Computed values

r2SCAN meta-GGA run on Rb2NbO2F3 (Pnma) finished: electron mass (along b) = 0.49 m_e
r2SCAN meta-GGA run on Li3Sc2TiS6 (C2/m) finished: electron mass (at 15° from a) = 0.57 m_e, electron mass (along b) = 1.1 m_e, electron mass (at 15° from the normal to the ab plane) = 1.2 m_e
r2SCAN+U+rVV10 run on V3Si2O5(OH)4 (P31m) finished: electron mass (in the ab plane) = 0.51 m_e, electron mass (along c) = 0.66 m_e
r2SCAN meta-GGA run on K3Ca2H7 (I4/mmm) finished: electron mass (in the ab plane) = 0.57 m_e
r2SCAN+U run on CoInF6 (P-1) finished: electron mass (at 2° from b) = 24 m_e
r2SCAN meta-GGA run on K3LiCu2F9 (P-3m1) finished: electron mass (in the ab plane) = 13 m_e, electron mass (along c) = 26 m_e